NiRhP in P4/nmm; r2SCAN; isochoric molar heat capacity at 50 K 12.6 J/(mol K); isochoric molar heat capacity at 100 K 35.4 J/(mol K); isochoric molar heat capacity at 200 K 58.5 J/(mol K); isochoric molar heat capacity at 298 K 66.3 J/(mol K); isochoric molar heat capacity at 600 K 72.6 J/(mol K); isochoric molar heat capacity at 1000 K 74.1 J/(mol K)
orthorhombic Ba<sub>2</sub>ScAs<sub>2</sub> in Ibam; r2SCAN+rVV10; E<sub>hull</sub> 35 meV atom⁻¹; cohesive energy 4.28 eV/atom; total DOS at the Fermi energy 0.41 per eV per atom; γ<sub>band</sub> 4.90 mJ/(mol K²); density 4.85 g/cm3
tetragonal Ba<sub>2</sub>PdIn<sub>4</sub>Ga<sub>3</sub> in P-4m2; r2SCAN; E<sub>hull</sub> 57 meV atom⁻¹; cohesive energy 3.15 eV/atom; total DOS at the Fermi energy 0.52 per eV per atom; γ<sub>band</sub> 12.3 mJ/(mol K²); density 6.74 g/cm3
cubic GdB<sub>6</sub> in Pm-3m; r2SCAN; E<sub>hull</sub> 0.0 meV atom⁻¹; cohesive energy 6.38 eV/atom; total DOS at the Fermi energy 0.15 per eV per atom; γ<sub>band</sub> 2.52 mJ/(mol K²); density 5.35 g/cm3 [measured: density 5.31 g/cm³ (cubic, 298 K)]
orthorhombic MnNiZn in Cmcm; r2SCAN, quasi-harmonic to first order, at constant pressure, with the electrons' part, if any; constant-pressure heat capacity C<sub>p</sub> at 300 K computed with the r2SCAN functional 72.6 J/(mol K)
a-C<sub>0.71</sub>Si<sub>0.29</sub> (density 2.052 g/cm³); r2SCAN+rVV10 (remark: a learned potential made the glass); phonon entropy at 300 K 1.27 k_B per atom; E<sub>ZPE</sub> 121 meV atom⁻¹
YNb2N4 in Cmcm; r2SCAN; E<sub>hull</sub> 0.0 meV atom⁻¹; cohesive energy 6.62 eV/atom; total DOS at the Fermi energy 0.18 per eV per atom; γ<sub>band</sub> 2.87 mJ/(mol K²); density 6.69 g/cm3
Y2Pt3Ga9 in C2/c; r2SCAN; E<sub>hull</sub> 36 meV atom⁻¹; cohesive energy 4.34 eV/atom; total DOS at the Fermi energy 0.44 per eV per atom; γ<sub>band</sub> 14.4 mJ/(mol K²); density 9.67 g/cm3; spin-orbit-corrected formation energy per atom -0.702 eV/atom
hexagonal CoNb<sub>4</sub>S<sub>8</sub> in P6<sub>3</sub>/mmc; r2SCAN; isochoric molar heat capacity at 50 K 40 J/(mol K); isochoric molar heat capacity at 100 K 129 J/(mol K); isochoric molar heat capacity at 200 K 242 J/(mol K); isochoric molar heat capacity at 298 K 282 J/(mol K); isochoric molar heat capacity at 600 K 313 J/(mol K); isochoric molar heat capacity at 1000 K 320 J/(mol K)
monoclinic K<sub>5</sub>NaCe<sub>2</sub>(SO<sub>4</sub>)<sub>6</sub> in C2/m; r2SCAN+U; isochoric molar heat capacity at 50 K 167 J/(mol K); isochoric molar heat capacity at 100 K 357 J/(mol K); isochoric molar heat capacity at 200 K 536 J/(mol K); isochoric molar heat capacity at 298 K 650 J/(mol K); isochoric molar heat capacity at 600 K 825 J/(mol K); isochoric molar heat capacity at 1000 K 897 J/(mol K)
Hf5TiCuTe2 in Amm2; PBEsol+DMFT; linear specific heat coefficient γ 10.557 mJ/(mol K²)
monoclinic FeCo<sub>6</sub> in C2/m; r2SCAN; E<sub>hull</sub> 6 meV atom⁻¹; cohesive energy 4.77 eV/atom; total DOS at the Fermi energy 0.86 per eV per atom; γ<sub>band</sub> 14.14 mJ/(mol K²); density 8.76 g/cm3
cubic GdCu<sub>4</sub>Au in F-43m; r2SCAN; E<sub>hull</sub> 0.0 meV atom⁻¹; cohesive energy 4.15 eV/atom; total DOS at the Fermi energy 0.49 per eV per atom; γ<sub>band</sub> 6.90 mJ/(mol K²); density 11.31 g/cm3
hexagonal NaBaPdH<sub>3</sub> in P6<sub>3</sub>/mmc; r2SCAN; vib. entropy (50 K) 26.4 J/(mol K); vib. entropy (100 K) 64.2 J/(mol K); vib. entropy (200 K) 120.6 J/(mol K); vib. entropy (298 K) 161.4 J/(mol K); vib. entropy (600 K) 244.8 J/(mol K); vib. entropy (1000 K) 313.8 J/(mol K)
orthorhombic ScTi<sub>2</sub>N in Cmmm; r2SCAN+DMFT at 600 K with a fixed double counting; magnetic-ion character at the poorer band edge in DMFT, set to 0 if gapless or if a wide band determines the gap 0.00 %; electronic heat capacity coefficient by DMFT 9.36 mJ/(mol K²)
monoclinic Y<sub>6</sub>Cu<sub>2</sub>S in P2<sub>1</sub>/c; r2SCAN; E<sub>hull</sub> 31 meV atom⁻¹; cohesive energy 4.53 eV/atom; total DOS at the Fermi energy 0.82 per eV per atom; γ<sub>band</sub> 17.46 mJ/(mol K²); density 4.89 g/cm3